Simulation summary

Crystal  Space group  Theory  Remark  Result
tetragonal Rh$_{2}$TiV$_{3}$  #99  optB88-vdW  -  unit cell volume 84.22 Å³; number of formula units Z 1
cubic CoMnNiZn  #216  WC  -  unit cell volume (Z = 4) 181.7 Å³
tetragonal AgAlIn$_{4}$Se$_{8}$  #111  r²SCAN+SOC  -  cell volume 398.5 Å³; number of formula units Z 1
MgZnCdSeTe2  C2  rev-vdW-DF2  -  cell volume V (24 atoms) 725.3 Å³
triclinic Ce$_{2}$O$_{13}$U$_{5}$  #1  r²SCAN+U  -  unit cell volume 296.4 Å³; number of atoms in the cell 20
tetragonal Al$_{3}$Ni$_{2}$Pt  #123  r²SCAN+rVV10  -  unit cell volume (6 atoms) 75.35 Å³
tetragonal Al$_{2}$CoIr  #123  GGA-PBE  -  unit cell volume 50.86 Å³; number of atoms in the cell 4; volume per atom 12.71 Å³
V2TaCrNb2C6  C2  r²SCAN  not the ground state; doubtful  unit cell volume (Z = 2) 245.7 Å³
orthorhombic CaLa$_{2}$Te$_{3}$  #71  r²SCAN+rVV10  -  volume of the unit cell 397.0 Å³; number of formula units Z 2
tetragonal GeSi$_{4}$Sn  #119  GGA-PBEsol  -  cell volume V 270.7 Å³; number of formula units Z 2
triclinic Al$_{15}$Cu$_{4}$GaLa$_{5}$  #1  r²SCAN  -  unit cell volume (25 atoms) 495.2 Å³
orthorhombic Al$_{5}$N$_{3}$O$_{3}$  #25  r²SCAN  -  unit cell volume 124.1 Å³; number of formula units Z 1
Pb2ZrTiO6  P4/mmm  GGA-PBEsol  -  conventional cell volume 131.4 Å³; number of atoms in the cell 10
rhombohedral Cs$_{3}$Se$_{8}$Zr$_{4}$  #160  GGA-PBEsol  -  cell volume (hexagonal axes, Z = 3) 1279 Å³; volume per atom 28.42 Å³
zinc monoselenide  -  r²SCAN+D3(BJ)-ATM+SOC  -  unit cell volume (Z = 4) 179.7 Å³
Ca5(PO4)3F  P63/m  LAK  -  unit-cell volume 524.6 Å³; number of formula units Z 2; volume per atom 12.49 Å³
Mg3ZnO4  R-3m  rigid-ion Morse (force field)  -  conventional cell volume (hexagonal axes, 24 atoms) 225.8 Å³
HfTiO4  Pnc2  PET-OMat-S (machine-learned potential)  -  unit cell volume 138.2 Å³; number of atoms in the cell 12
Sr5MgV3O12  P31m  PBE+U  -  unit cell volume 285.8 Å³; number of formula units Z 1; volume per atom 13.61 Å³
triclinic Ga$_{7}$H$_{4}$K$_{8}$MnO$_{20}$  #1  r²SCAN  -  volume of the conventional unit cell (Z = 1) 574.8 Å³
triclinic O$_{6}$ScV$_{2}$  #1  r²SCAN+U  -  unit cell volume 193.3 Å³; number of formula units Z 2
Mg2ScO3  Immm  r²SCAN  -  unit-cell volume 120.8 Å³; number of formula units Z 2
tetragonal MoZr$_{3}$  #129  HSE06  -  unit-cell volume 169.2 Å³; number of atoms in the cell 8
Sr3PbBa2B2N6  I4mm  GGA-PBEsol  -  volume of the conventional unit cell (Z = 2) 517.6 Å³